DFT results

- lithium niobite (LiNbO2), -1% uniaxial strain along [11-20]: DFT-PBEsol (remark: without LO-TO splitting) highest-frequency Γ mode without LO–TO splitting 709 cm⁻¹
- CaMgCrO4F in C2/c: r2SCAN+U electron effective mass along the b axis 4.3 mₑ, conduction-band effective mass along a 8.1 mₑ, electron effective mass perpendicular to the ab plane 26 mₑ
- SrMnSi2O6 in C2/c, no. 15: r2SCAN+U minimum silicon–oxygen bond distance d_min 1.59 angstrom, minimum manganese–oxygen bond distance d_min 2.16 angstrom, minimum strontium–oxygen bond distance d_min 2.51 angstrom
- LaZr2Si in Cmcm, no. 63: PET-MAD-S 1.6 (machine-learned potential) E_form -0.47 eV atom⁻¹
- ZnWN2 in P63/mmc, no. 194, Al_{Zn} defect: r2SCAN with HSE06 band edges (remark: further charges may be stable) (1+/0) CTL above the VBM 0.95 eV, (1+/0) CTL below the CBM 0.01 eV
- Sr8Pd3Pt2 in Cmmm, no. 65: DFT (r2SCAN) ε_2^inter(0.5 eV) 44, ε_2^inter(0.75 eV) 36, ε_2^inter(1 eV) 30, ε_2^inter(1.25 eV) 28, ε_2^inter(1.5 eV) 23, ε_2^inter(2 eV) 12
- Ta2VMo in Fm-3m, no. 225: DFT (r2SCAN) ε_2^inter(0.5 eV) 71, ε_2^inter(0.75 eV) 47, ε_2^inter(1 eV) 58, ε_2^inter(1.25 eV) 40, ε_2^inter(1.5 eV) 23, ε_2^inter(2 eV) 17
- AuCuAg in P3m1: DFT-PBEsol softest optical mode frequency at q = 0 (negative if unstable) 55.01 cm⁻¹